Crystal	Space group	System	Method	Remark	Result	expt.
LiAu2Br5	P1, No. 1	-	r2SCAN+rVV10 shifted to the HSE06 gap	-	refractive index at long wavelengths 2.80; electronic permittivity 7.83; birefringence at long wavelengths 1.660; birefringence at 589 nm 1.537; onset of direct absorption at 1 per μm 1.23 eV	-
ZnCd2In3P3Se3	Cm	-	M06-HF	-	calculated band gap 6.14 eV	-
SrRhAl4Ge2	P4/mmm	-	DFT-r2SCAN	-	volume 18.9 Å³ per atom	-
Pr2Zn17	P63/mmc, No. 194	-	DFT-r2SCAN	-	mean Bader basin volume (Pr) 21.0 Å³; mean Bader basin volume (Zn) 15.4 Å³	-
MgZn(SO4)2	P21/c, No. 14	electron transport	r2SCAN + SOC	-	Seebeck coefficient at 900 K (doping 1e+18 per cm³) -563 μV/K; Seebeck coefficient at 900 K (doping 1e+19 per cm³) -366 μV/K; Seebeck coefficient at 900 K (doping 1e+20 per cm³) -180 μV/K	-
KBeP	C2/m	-	DFT-r2SCAN	-	electron density of states mass 4.6 m_e; effective density of conduction states at 300 K 2.5e+20 per cm³; distance to the next conduction band 0.08 eV; hole mass 0.54 m_e; hole density of states mass 3.5 m_e; effective density of valence states at 300 K 1.6e+20 per cm³	-
LiBiMgF6	P-31c	-	r2SCAN shifted to the HSE06 gap	-	refractive index at 589 nm (across c) 1.60; refractive index at 589 nm (along c) 1.61	-
Sr3Ca5Mn8O23	Pm	-	DFT-HSE06	-	calculated band gap 0.00 eV	-
Ba2ZnN2	I4/mmm	O on N's site, in the growth that favours it most	r2SCAN with HSE06 band edges	further charges may be stable	formation energy with Fermi level at valence band top (charge 0) 0.97 eV	-
Na6PdCl8	Fm-3m	-	DFT-r2SCAN	-	calculated band gap 1.40 eV	-
PbFe3O(PO4)3	P21/m	-	DFT-HSE06	-	calculated band gap 3.15 eV	-
CrAl3	I4/mmm, No. 139	-	DFT-r2SCAN	-	elastic constant (C11) 186 GPa; elastic constant (C12) 68.3 GPa; elastic constant (C13) 43.1 GPa; elastic constant (C33) 234 GPa; elastic constant (C44) 97.9 GPa; elastic constant (C66) 115 GPa	-
La3NiInS7	P63, No. 173	at 300 K	DFT-r2SCAN	-	lattice thermal conductivity 1.2 W/(m K); isotopically pure lattice thermal conductivity 1.2 W/(m K); lattice thermal conductivity in 100 nm grains 0.92 W/(m K); lattice thermal diffusivity 0.76 mm²/s; isochoric heat capacity 1.63 MJ/(m³ K); heat capacity weighted anharmonic linewidth percent of frequency 2.8	-
wurtzite ZnTe	P63mc	-	r2SCAN+rVV10 and r2SCAN	-	strongest infrared line 182 cm-1; strongest infrared line's intensity 165 km/mol; total infrared intensity 258 km/mol; highest polar longitudinal frequency 209 cm-1	ZnTe (zincblende, F-43m): zone-centre LO phonon = 206 cm⁻¹ (single crystal, 298 K, Raman scattering)
Cu4Au4Ge	I4/mmm, No. 139	-	DFT-r2SCAN	-	field gradient Vzz (Cu) 0.46 ×10²¹ V/m²; field gradient's asymmetry (Cu) 0.54; quadrupole coupling size (Cu) 2.43 MHz; highest NQR line (Cu) 1.27 MHz; field gradient's asymmetry (Ge) 0.00	-
LiCaOCl	P63mc, No. 186	-	DFT-HSE06	-	calculated least direct gap 6.02 eV; calculated band gap with spin-orbit coupling 5.73 eV	-